Simulation summary

FeB-type titanium monosilicide by r²SCAN+rVV10 (remark: doubtful: it includes the strain energy of another functional's geometry) -> formation energy per atom -0.81 eV atom⁻¹ [experiment: formation enthalpy -39.2 kcal/mol (298 K)]
KMgCl3 (R-3) by vdW-DF-cx (remark: doubtful: it includes the strain energy of another functional's geometry) -> formation energy per atom -2.19 eV atom⁻¹
CuSrLiCl6 (P312) by SevenNet-0 (machine-learned potential) -> formation energy per atom -1.40 eV atom⁻¹
In5Si2 (P4/mmm) by DFT-r2SCAN -> formation energy per atom 0.20 eV atom⁻¹
KO8 (F222) by DFT-r2SCAN -> formation energy per atom -0.21 eV atom⁻¹
stannic selenite (Sn(SeO3)2) (R3) by r²SCAN+rVV10 -> formation energy per atom -1.12 eV atom⁻¹
CeHICl (P-3m1) by r²SCAN+rVV10 -> formation energy per atom -1.74 eV atom⁻¹
PdRuGe2Si2 (R-3m) by WC (remark: doubtful: it includes the strain energy of another functional's geometry) -> formation energy per atom -0.20 eV atom⁻¹
Co3OF5 (Cm) by r²SCAN+U -> formation energy per atom -2.09 eV atom⁻¹
Cr4GeC2As (P-6m2) by DFT-HSE06 (remark: doubtful: it includes the strain energy of another functional's geometry) -> formation energy per atom 0.19 eV atom⁻¹
NpTh3Sr3N8 (R-3m) by DFT-r2SCAN -> formation energy per atom -1.49 eV atom⁻¹
magnesium fluosilicate (MgSiF6) (R-3) by DFT-r2SCAN -> formation energy per atom -3.62 eV atom⁻¹
rhombohedral chromic chloride, 2D sheet, 1-layer by rev-vdW-DF2 -> formation energy per atom -1.22 eV atom⁻¹
AlNi2Ca (R-3m) by DFT-HSE06 (remark: doubtful: it includes the strain energy of another functional's geometry) -> formation energy per atom -0.36 eV atom⁻¹
AgCs2AsSe4 (P-1) by r²SCAN+rVV10 -> formation energy per atom -0.73 eV atom⁻¹
Zn2Ir3La (P6/mmm) by DFT-r2SCAN -> formation energy per atom -0.51 eV atom⁻¹